Calculated properties

Q: What does r2SCAN+U give for UNb3O10 (Fddd)?
A: The electron effective mass along c is 0.82 m_e, the electron effective mass along b is 1.4 m_e and the electron effective mass along a is 1.9 m_e.

Task: estimate the r2SCAN+rVV10 result for C30H38O6 (P-1).
Answer: electron effective mass along b 0.67 m_e